Calculated properties

| Formula | Space group | Theory | Result |
|---|---|---|---|
| VCr3 | P4/mmm | r²SCAN + spin-orbit coupling | magnetic anisotropy constant K 0.077 MJ/m³; E_MCA 0.0062 meV per magnetic atom; spin part of the magnetisation 0.13 T |
| tetragonal Fr₂MnH₅ | I4mm, No. 107 | r²SCAN + spin-orbit coupling | magnetic anisotropy constant K 0.47 MJ/m³; E_MCA 0.57 meV per magnetic atom |